{"compound": "Hf2Mo", "space_group": "Cmcm", "system": "+2% uniaxial strain along [010]", "method": "optB86b-vdW", "density of states within about 0.2 eV of the Fermi level [states/eV per atom]": 1.184}
{"compound": "Co2PtNi2", "system": "(10-11)-oriented slab, film thickness ~9 Å, plane indexed on the ordered lattice", "method": "PBEsol+SOC", "density of states within about 0.2 eV of the Fermi level [states/eV per atom]": 1.337, "largest spin moment on one atom [μB]": 1.926, "largest orbital moment on one atom, in size [μB]": 0.096}
{"compound": "CaAgCl6", "space_group": "R-3m, rhombohedral", "method": "LDA", "density of states within about 0.2 eV of the Fermi level [states/eV per atom]": 0.249}
{"compound": "Ti5Mo", "space_group": "Cmmm, orthorhombic", "method": "OFR2", "density of states within about 0.2 eV of the Fermi level [states/eV per atom]": 1.334}
{"compound": "AgCuZn2", "space_group": "I-4m2, tetragonal", "system": "(100) facet, 5.6-Å-thick slab", "method": "LDA", "density of states within about 0.2 eV of the Fermi level [states/eV per atom]": 0.288}
{"compound": "W5Mo", "space_group": "P4/mmm", "system": "(110) surface, 6.7 Å film", "method": "r2SCAN", "remark": "doubtful", "density of states within about 0.2 eV of the Fermi level [states/eV per atom]": 0.884}
{"compound": "RuAl4", "space_group": "P-6m2, hexagonal", "method": "MS1", "density of states within about 0.2 eV of the Fermi level [states/eV per atom]": 0.426}
{"compound": "Hf4CN3", "space_group": "P-3m1", "method": "HISS", "density of states within about 0.2 eV of the Fermi level [states/eV per atom]": 0.174}
{"compound": "Co2AuSn", "space_group": "P4/mmm, tetragonal", "system": "(100) biaxial strain, ε∥ = +2%, ε⊥ = 0", "method": "LDA (VWN)", "density of states within about 0.2 eV of the Fermi level [states/eV per atom]": 0.988, "mean Fermi velocity [10⁵ m/s]": 1.757, "spin polarisation near the Fermi level [%]": -69.34, "largest spin moment on one atom [μB]": 0.662}
{"compound": "CrB-type VB", "space_group": "Cmcm", "method": "LDA", "density of states within about 0.2 eV of the Fermi level [states/eV per atom]": 0.308, "mean Fermi velocity [10⁵ m/s]": 4.011}
{"compound": "LaN2", "space_group": "Fm-3m, cubic", "method": "PBEsol", "density of states within about 0.2 eV of the Fermi level [states/eV per atom]": 1.373, "mean Fermi velocity [10⁵ m/s]": 3.131}
{"compound": "SrPdCuAsSb", "space_group": "P4/nmm, tetragonal", "method": "PBEsol", "remark": "doubtful", "density of states within about 0.2 eV of the Fermi level [states/eV per atom]": 0.381}
{"compound": "ordered W0.5Mo0.5", "space_group": "Fd-3m, cubic", "method": "GAM", "density of states within about 0.2 eV of the Fermi level [states/eV per atom]": 0.506, "energy relative to the Cmmm structure [meV/atom]": -0.19}
{"compound": "Zr6RuIn2", "space_group": "P-62m, hexagonal", "method": "OFR2", "density of states within about 0.2 eV of the Fermi level [states/eV per atom]": 1.137}
{"compound": "V6IrGe", "space_group": "Pm-3, cubic", "method": "rVV10", "density of states within about 0.2 eV of the Fermi level [states/eV per atom]": 1.130}
{"compound": "CaLaAgCu", "space_group": "F-43m, cubic", "method": "r2SCAN", "density of states within about 0.2 eV of the Fermi level [states/eV per atom]": 0.725, "mean Fermi velocity [10⁵ m/s]": 4.461, "Drude plasma energy (mean over directions) [eV]": 4.399, "resistivity times mean free path, ρλ (mean over directions) [10⁻¹⁶ Ω m²]": 12.92}
{"compound": "Cu", "space_group": "Fm-3m", "system": "+1.5% biaxial strain in the (110) plane, other dimensions held", "method": "r2SCAN+D3(BJ)", "density of states within about 0.2 eV of the Fermi level [states/eV per atom]": 0.286, "mean Fermi velocity [10⁵ m/s]": 11.39, "Drude plasma energy (mean over directions) [eV]": 9.240, "resistivity times mean free path, ρλ (mean over directions) [10⁻¹⁶ Ω m²]": 6.598, "energy relative to the unstrained cell [meV/atom]": 6.276, "mean in-plane stress, positive in tension [GPa]": 5.629, "measured": "unstrained Cu (Fm-3m): plasma energy 9.3 eV (optical constants)"}
{"compound": "BaPt3Cu2", "space_group": "P6/mmm", "system": "+2.4% uniaxial strain along [0001], other dimensions held", "method": "r2SCAN", "density of states within about 0.2 eV of the Fermi level [states/eV per atom]": 0.386, "energy relative to the unstrained cell [meV/atom]": 6.914, "uniaxial stress, positive in tension [GPa]": 5.285}
{"compound": "WRuIr2", "space_group": "Amm2, orthorhombic", "method": "HSE06", "density of states within about 0.2 eV of the Fermi level [states/eV per atom]": 0.316}
{"compound": "ScAuIn", "space_group": "P-62m", "method": "PBEsol", "density of states within about 0.2 eV of the Fermi level [states/eV per atom]": 0.319, "shear modulus (Hill average) [GPa]": 54.75, "Young's modulus (Hill average) [GPa]": 140.1, "elastic constant C11 [GPa]": 192.1, "elastic constant C12 [GPa]": 73.18, "elastic constant C13 [GPa]": 80.10}
{"compound": "AlFeNi2C", "space_group": "P4/mmm, tetragonal", "method": "optB86b-vdW", "density of states within about 0.2 eV of the Fermi level [states/eV per atom]": 0.507, "spin polarisation near the Fermi level [%]": 41.00, "largest spin moment on one atom [μB]": 1.086}
{"compound": "hcp magnesium", "space_group": "P6_3/mmc, hexagonal", "system": "(0001) plane strained biaxially by +1%", "method": "LDA", "remark": "doubtful", "density of states within about 0.2 eV of the Fermi level [states/eV per atom]": 0.377}
{"compound": "WTi2Ge3", "space_group": "Amm2, orthorhombic", "method": "r2SCAN+rVV10", "density of states within about 0.2 eV of the Fermi level [states/eV per atom]": 0.461}
{"compound": "Mo2RhAl", "space_group": "Pmmm, orthorhombic", "method": "PBEsol", "density of states within about 0.2 eV of the Fermi level [states/eV per atom]": 0.596, "mean Fermi velocity [10⁵ m/s]": 4.094, "shear modulus (Hill average) [GPa]": 64.35, "Young's modulus (Hill average) [GPa]": 177.1, "Poisson's ratio (Hill average)": 0.376, "longitudinal speed of sound in a polycrystal [km/s]": 5.941}
{"compound": "titanium diselenide", "space_group": "P6_3mc, hexagonal", "method": "r2SCAN+rVV10", "density of states within about 0.2 eV of the Fermi level [states/eV per atom]": 0.269}
{"compound": "D019 WCo3", "space_group": "P63/mmc", "system": "+2.4% biaxial strain in the (0001) plane, other dimensions held", "method": "MS-PBEl", "density of states within about 0.2 eV of the Fermi level [states/eV per atom]": 0.663, "spin polarisation near the Fermi level [%]": 17.92, "largest spin moment on one atom [μB]": 0.595}
{"compound": "Co3CuAl4", "space_group": "P4/mmm, tetragonal", "system": "uniaxial strain ε = +2.4% along [100]", "method": "AM05", "density of states within about 0.2 eV of the Fermi level [states/eV per atom]": 0.443}
{"compound": "ZrWS3Se", "space_group": "Pm, monoclinic", "system": "uniaxial strain ε = +4.5% along [001]", "method": "TM", "density of states within about 0.2 eV of the Fermi level [states/eV per atom]": 0.655}
{"compound": "URhAl", "space_group": "P-62m, hexagonal", "method": "LDA", "density of states within about 0.2 eV of the Fermi level [states/eV per atom]": 1.836, "spin polarisation near the Fermi level [%]": 49.70, "largest spin moment on one atom [μB]": 1.420, "measured": "ordered moment 0.94 μB (ZrNiAl type, for U, polarized neutron diffraction)"}
{"compound": "CrZnAl2", "space_group": "I-4m2, tetragonal", "method": "optPBE-vdW", "density of states within about 0.2 eV of the Fermi level [states/eV per atom]": 0.263, "mean Fermi velocity [10⁵ m/s]": 1.640}
{"compound": "MgYScAl", "space_group": "F-43m, cubic", "system": "(110) facet, 7.5-Å-thick slab", "method": "PBEsol", "density of states within about 0.2 eV of the Fermi level [states/eV per atom]": 0.864}
{"compound": "BaCu2Bi4", "space_group": "Cmmm, orthorhombic", "method": "rev-vdW-DF2", "remark": "doubtful", "density of states within about 0.2 eV of the Fermi level [states/eV per atom]": 0.478}